Computed values

When AlLa₂Ni₂Zn₃ (space group Cm, monoclinic) is calculated with r²SCAN, the N(EF) is 0.36 per eV per atom.

When NiAl2O4 (space group Imma) (start: r²SCAN) is calculated with spin-polarised G₀W₀@r2SCAN (with r2SCAN+U's spin-orbit coupling added), the r2SCAN+G0W0 band gap with SOC is 4.10 eV, the splitting between majority- and minority-spin CBMs in r²SCAN-based G0W0 with spin-orbit interaction is 0.00 eV and the energy of the lowest unoccupied d level above the conduction band minimum (G0W0 on r2SCAN, with SOC) is 0.00 eV.